{"compound": "SrCO3", "space_group": "Pnma", "method": "PBE", "conventional cell volume [Å³]": 297.2, "number of formula units Z": 4}
{"compound": "Ba3Ga2Sn4", "space_group": "C2/m", "method": "r2SCAN", "unit cell volume [Å³]": 582.5, "number of formula units Z": 2}
{"compound": "thallium cerium oxide TlCe2O2", "space_group": "I4/mmm", "method": "r2SCAN+rVV10", "unit-cell volume [Å³]": 214.4, "number of atoms in the cell": 10}
{"compound": "Sn3SSeTe", "space_group": "C2", "method": "r2SCAN", "unit-cell volume (12 atoms) [Å³]": 343.7, "volume per atom [Å³]": 28.64}
{"compound": "cesium lead molybdenum oxide Cs2PbMo2O8", "space_group": "P-3m1", "method": "r2SCAN", "unit cell volume [Å³]": 267.2, "number of atoms in the cell": 13}
{"compound": "francium strontium bismuth arsenide Fr2Sr2BiAs", "space_group": "Pmma", "method": "r2SCAN+rVV10", "cell volume [Å³]": 549.5, "number of atoms in the cell": 12, "volume per atom [Å³]": 45.79}
{"compound": "copper mercury aluminum selenide CuHg2AlSe4", "space_group": "I-42m", "method": "HSE06", "conventional cell volume (16 atoms) [Å³]": 408.1}
{"compound": "Nb5V2", "space_group": "R-3m", "method": "PET-OMAD-S (machine-learned potential)", "unit cell volume (hexagonal axes) [Å³]": 341.8, "number of formula units Z": 3}
{"compound": "Hf6SnC", "space_group": "R-3", "method": "PET-OMAD-S (machine-learned potential)", "volume of the unit cell (hexagonal axes) [Å³]": 470.7, "number of formula units Z": 3, "volume per atom [Å³]": 19.61}
{"compound": "W-Mo-Cr compound W2Mo8Cr", "space_group": "C2/m", "method": "r2SCAN", "cell volume V (22 atoms) [Å³]": 338.4, "volume per atom [Å³]": 15.38}
{"compound": "In3BN2P2", "space_group": "P3m1", "method": "MS1", "cell volume V [Å³]": 137.3, "number of formula units Z": 1}
{"compound": "zinc-blende ZnTe", "method": "PET-MAD-S 1.6 (machine-learned potential)", "unit cell volume [Å³]": 228.2, "number of formula units Z": 4, "volume per atom [Å³]": 28.52}
{"compound": "cubic GaN", "method": "PET-OMat-S (machine-learned potential)", "volume of the unit cell (Z = 4) [Å³]": 94.04}
{"compound": "Ba2PtAu", "space_group": "R3m", "method": "r2SCAN+SOC", "conventional cell volume (hexagonal axes) [Å³]": 482.0, "number of formula units Z": 3}
{"compound": "barium copper tin selenide Ba3Cu2Sn2Se8", "space_group": "Fdd2", "method": "HSE06", "unit cell volume [Å³]": 7054, "number of formula units Z": 16, "volume per atom [Å³]": 29.39}
{"compound": "Ca-Mg compound CaMg2", "space_group": "P63/mmc", "method": "MS2", "cell volume V [Å³]": 336.8, "number of atoms in the cell": 12}
{"compound": "Chevrel-phase Mo3S4", "method": "r2SCAN", "unit cell volume (hexagonal axes, 42 atoms) [Å³]": 810.4}
{"compound": "ε-SnAg3", "space_group": "Pmmn", "method": "PBEsol", "volume of the conventional unit cell [Å³]": 145.3, "number of atoms in the cell": 8}
{"compound": "Ag-Zn compound Ag5Zn3", "space_group": "Cmmm", "method": "r2SCAN", "volume of the unit cell (Z = 2) [Å³]": 256.2}
{"compound": "Sn6GeSi9", "space_group": "R3m", "method": "PBE", "conventional cell volume (hexagonal axes) [Å³]": 1252, "number of atoms in the cell": 48}
{"compound": "Hf2TiSi4SbSe", "space_group": "Amm2", "method": "r2SCAN", "conventional cell volume [Å³]": 623.9, "number of atoms in the cell": 36, "volume per atom [Å³]": 17.33}
{"compound": "lanthanum palladium antimonide LaPd2Sb2", "space_group": "P4/nmm", "method": "PBEsol", "conventional cell volume [Å³]": 223.6, "number of atoms in the cell": 10}
{"compound": "lithium gold fluoride Li3AuF6", "space_group": "R3", "method": "r2SCAN", "volume of the conventional unit cell (hexagonal axes, Z = 3) [Å³]": 315.9}
{"compound": "VAlAs2Br2", "space_group": "I-4m2", "method": "PBEsol", "remark": "doubtful", "cell volume V [Å³]": 264.3, "number of formula units Z": 2}